DFT results

We ran SevenNet-l3i5 (machine-learned potential) on Sr$_2$ZnReO$_6$ [I4/m] and found that its unit cell volume (20 atoms) is 257.2 Å³.
When B2 MnRh is calculated with LAK, the unit cell volume is 29.43 Å³ and the number of atoms in the cell is 2.
We ran DFT-HSE06 on MnFeGaO4 [Imma] and found that its unit cell volume (28 atoms) is 304.9 Å³ and its volume per atom is 10.89 Å³.
When SrH$_4$O$_2$BrCl [Cm] is calculated with DFT-HSE06, the unit cell volume (18 atoms) is 355.3 Å³.
We ran PET-MAD-S 1.6 (machine-learned potential) on In$_2$B$_2$N$_3$P [Cm] and found that its unit cell volume (16 atoms) is 195.2 Å³ and its volume per atom is 12.20 Å³.
When MnO$_2$ [R-3m] is calculated with DFT-r2SCAN, the unit cell volume (hexagonal axes) is 98.55 Å³, the number of atoms in the cell is 9 and the volume per atom is 10.95 Å³.
We ran r2SCAN+rVV10 on WPt$_2$S$_2$Se$_4$ [P3m1] and found that its unit cell volume is 187.1 Å³ and its number of formula units Z is 1.
We ran DFT-r2SCAN on AgAu$_2$Sn [Pmm2] and found that its unit cell volume (8 atoms) is 151.9 Å³ and its volume per atom is 18.99 Å³.
We ran r2SCAN+U on BaAl$_8$V$_4$O$_{17}$ [P6$_3$/mmc] and found that its unit cell volume is 641.4 Å³, its number of atoms in the cell is 60 and its volume per atom is 10.69 Å³.
When Co$_2$Ag$_2$CuIr [C2/m] is calculated with DFT-PBEsol, the unit cell volume (24 atoms) is 324.9 Å³ and the volume per atom is 13.54 Å³.
When InBi3 [P-3m1] is calculated with r2SCAN+rVV10, the unit cell volume is 277.9 Å³ and the number of atoms in the cell is 8.
When Nb3Mo3RuIr [Pmm2] is calculated with PET-OMat-S (machine-learned potential), the unit cell volume (8 atoms) is 131.0 Å³ and the volume per atom is 16.37 Å³.
We ran PET-MAD-S 1.6+D3(BJ) (machine-learned potential) on ordered BiInSe$_2$Te$_{0.25}$S$_{0.75}$ [Pm] and found that its unit cell volume is 539.7 Å³ and its number of atoms in the cell is 20.
When CaBi$_2$ZrS$_6$ [C2/c] is calculated with DFT-r2SCAN, the unit cell volume (40 atoms) is 1071 Å³.
We ran DFT-PBEsol on Fe$_9$PtPd$_2$ [P4/mmm] and found that its unit cell volume is 150.1 Å³, its number of formula units Z is 1 and its volume per atom is 12.51 Å³.
When KCaScF$_6$ [P-6] is calculated with DFT-HSE06, the unit cell volume is 111.6 Å³, the number of atoms in the cell is 9 and the volume per atom is 12.40 Å³.
We ran DFT-r2SCAN on InTiSe2 [R-3m] and found that its unit cell volume (hexagonal axes, Z = 3) is 294.5 Å³.
We ran DFT-r2SCAN on Na2UTiO6 [R3] and found that its unit cell volume (hexagonal axes, 30 atoms) is 401.1 Å³.
When AgNbO$_3$ [Fd-3m] is calculated with DFT-r2SCAN, the unit cell volume is 1130 Å³ and the number of atoms in the cell is 80.
When spinel MgAl$_2$S$_4$ is calculated with DFT-PBEsol, the unit cell volume is 1046 Å³, the number of formula units Z is 8 and the volume per atom is 18.69 Å³.
We ran PET-OMAD-S (machine-learned potential) on Ta$_3$MoGeP$_3$ [Amm2] and found that its unit cell volume (Z = 2) is 248.1 Å³.
We ran DFT-HSE06 on YWN3 [R3c] and found that its unit cell volume (hexagonal axes, 30 atoms) is 363.8 Å³ and its volume per atom is 12.13 Å³.
When L12 MgPt$_3$ is calculated with DFT-PBEsol, the unit cell volume is 59.76 Å³, the number of formula units Z is 1 and the volume per atom is 14.94 Å³.
When LiLa$_2$FeO$_6$ [R-3] is calculated with DFT-r2SCAN, the unit cell volume (hexagonal axes, 30 atoms) is 336.3 Å³.